P63/mmc titanium(0001)/F-43m cadmium selenide (110)
functional: r²SCAN+rVV10 with HSE06 band edges
remark: this method failed a lab check: a barrier's change between two metals on one substrate
electron injection barrier: -0.39 eV
hole injection barrier: 1.78 eV

monoclinic Ta2FeS6 [#8]
functional: r²SCAN+rVV10 shifted to the HSE06 gap
refractive index along c* at a wavelength of 589 nm: 3.30
index of refraction for b-polarized light (589 nm): 4.61
index of refraction along a at a wavelength of 589 nm: 4.67

monoclinic Al7Co2Fe2 [#12]
functional: DFT (r2SCAN)
free-carrier plasma frequency: 3.42 eV
rms electron group velocity at E_F: 5.53 ×10⁵ m/s
ρλ: 27.9 ×10⁻¹⁶ Ω m²
minimum plasma frequency: 3.25 eV
maximum plasma frequency: 3.59 eV
ρλ along the most favorable axis: 25.0 ×10⁻¹⁶ Ω m²

monoclinic MoKCl5 [#15]
functional: r²SCAN+U+rVV10
magnetic moment: 0.00 Bohr magnetons per atom

orthorhombic Ir3Fe5 [#65]
functional: DFT (r2SCAN)
bulk elastic modulus: 236 GPa

(100)-oriented triclinic Al12Co7 surface [#2], terminated by Co over 2 Al
functional: DFT (r2SCAN)
tensile surface stress τ averaged over in-plane directions: 2.0 N/m

monoclinic zinc diarsenide
functional: AMSET without the carriers' screening of phonons (r²SCAN's bands fitted to HSE06's, with spin-orbit coupling)
Fröhlich scattering fraction for electrons in the impurity-free crystal at 600 K: 90 %
n-type power factor anisotropy at 600 K (AMSET, best-axis peak over worst-axis value at the same doping): 81.7
AMSET power factor at 600 K and optimal electron doping along the most favourable axis: 75.9 μW/(cm K²)
AMSET n-type conductivity at 600 K for n = 10¹⁹ cm⁻³: 300 S/cm
AMSET carrier mobility at an n-type doping level of 10¹⁹ cm⁻³ and T = 600 K: 187 cm2/V·s

cubic SnAuCa2 [#225]
functional: DFT (r2SCAN)
N_3d(E_F) of Ca in states/(eV·Ca atom): 0.31
N_5d(E_F) of Au in states/(eV·Au atom): 0.099
N_5s(E_F) of Sn in states/(eV·Sn atom): 0.014
N_5p(E_F) of Sn in states/(eV·Sn atom): 0.85

rhombohedral CrDy3O6 [#148]
functional: r²SCAN+U
remark: 4f moments left out; the magnetic order is undecided
magnetic moment: 0.00 Bohr magnetons per atom

KCuHfS3 [Cmcm], at 300 K
functional: DFT (r2SCAN)
lattice thermal conductivity κ_L: 3.0 W m-1 K-1
isotopically pure κ_ph: 3.0 W m-1 K-1
κ_ph with boundary scattering for 100 nm grains: 2.3 W m-1 K-1
lattice contribution to the thermal diffusivity: 1.6 mm²/s
volumetric specific heat at constant volume: 1.79 MJ/(m³ K)
heat-capacity-weighted relative anharmonic linewidth (% of phonon frequency): 2.6

BaMg2BiSb [P3m1], at 300 K
functional: r²SCAN+rVV10
phononic part of the thermal conductivity for heat flow along the crystallographic a axis: 5.6 W m-1 K-1
b-direction phonon thermal conductivity k_ph: 5.6 W m-1 K-1
c-axis lattice thermal conductivity: 4.4 W m-1 K-1

rhombohedral ordered HgTe0.5Se0.5 [#160]
functional: hybrid DFT (HSE06)
computed electronic band gap: 0.00 eV

Hf2Te3 [R-3], interstitial Be
functional: r²SCAN+rVV10
binding energy E_b of one inserted Be atom: -1.46 eV
relaxation volume of one Be interstitial: 4.6 Å^3
M_tot(host cell + one Be atom) − M_tot(host cell): 0.00 μB

monoclinic Cd2Si2AsP3 [#5]
functional: DD-RSH-CAM with spin-orbit coupling
computed DD-RSH-CAM direct–fundamental gap difference E_g,dir − E_g: 0.00 eV

orthorhombic LaIBr2 [#36], -1% uniaxial strain along [100]
functional: CHGNet 0.3.0+D3(BJ) (machine-learned potential)
remark: doubtful: it relaxed to a cell whose proportions differ from the given one's by over 8%; without LO-TO splitting
top zone-centre optical mode: 119 cm-1

cubic indium(III) phosphide [#216], vacancy-Sn pair (V(In)–Sn(In))
functional: hybrid DFT (HSE06)
remark: Sn_In–v_In(0) can rearrange into a lower defect; Sn_In–v_In can rearrange into a lower defect; another spin is within 0.1 eV
M_tot (q = 0): 2 μB

W2Co3Al [Cmmm]
functional: PET-OMat-S (machine-learned potential)
remark: without LO-TO splitting
top zone-centre optical mode: 420 cm-1

rhombohedral BAl3PSb3 [#160]
functional: HSE12s
computed electronic band gap: 0.00 eV

monoclinic PdIrZr4P2 [#6]
functional: SCAN
mean density of states in a window of roughly ±0.2 eV centred on E_F: 0.557 states/eV per atom

tetragonal RhMg2 [#140]
functional: DFT (r2SCAN)
average volume per atom: 18.4 Å^3/atom

orthorhombic Cr2BiGeO8 [#65]
functional: r²SCAN+U
real relative permittivity (n² − k²) at 633 nm: 6.0
imaginary part of the dielectric function at 633 nm: 1.4

tetragonal Rb3Ge2Cl7 [#139]
functional: hybrid DFT (HSE06)
computed electronic band gap: 1.72 eV

orthorhombic Sn2HfGeO8 [#65]
functional: optB86b-vdW
remark: doubtful: it includes the strain energy of another functional's geometry
ΔH_f: -2.28 eV atom⁻¹

Ca2RhTaO6 [P21/c]
functional: hybrid DFT (HSE06)
computed smallest valence-to-conduction band separation at the same k-point: 2.98 eV
bandgap calculated with spin–orbit coupling (SOC): 2.93 eV
computed minimum direct band gap with spin-orbit coupling: 2.98 eV

orthorhombic CdAg2SiSe2S2 [#42]
functional: DFT (r2SCAN)
remark: signs depend on the cell's orientation
electro-optic coefficient r51: 2.97 pm/V
electro-optic coefficient r23: -2.64 pm/V
electro-optic coefficient r42: -2.36 pm/V
electro-optic coefficient r13: 2.20 pm/V
electro-optic coefficient r33: -0.12 pm/V

tetragonal SrLaGaO4 (strontium lanthanum gallate) [#107], Zr replacing La (Zr(La))
functional: r²SCAN with HSE06 band edges
remark: further charges may be stable
number of unpaired spins in charge state +1: 0.00
number of unpaired spins in charge state 0: 1

monoclinic ordered GeS0.4Te0.6 [#8]
functional: TPSS
electron effective mass: 0.21 mₑ

Cs3MnH5 [I4/mcm]
functional: DFT (r2SCAN)
Cs-projected ⟨ω_ph⟩: 49 cm-1
Mn-projected ⟨ω_ph⟩: 125 cm-1
H-projected ⟨ω_ph⟩: 701 cm-1

tetragonal GaCu2BS4 [#82], negative charge carriers (e⁻)
functional: r²SCAN + SOC
(PF/τ)_max (300 K, abs(S) ≥ 100 μV/K): 12 ×10¹⁰ W/(m K² s)

θ-Al2O3 [C2/m], Hf on Al's site
functional: hybrid DFT (HSE06)
remark: shallow levels aren't counted
highest stable charge state: 1 e
lowest charge at which the defect is stable: -1 e

weberite-type NbLa3O7 [#62]
functional: DFT (r2SCAN)
energy above hull (E_hull): 0.0 meV per atom
cohesive energy (E_coh): 7.04 eV atom⁻¹
mass per unit volume: 6.20 g/cm^3

trigonal V3K3O8 [#164]
functional: r²SCAN+U
computed smallest valence-to-conduction band separation at the same k-point: 1.43 eV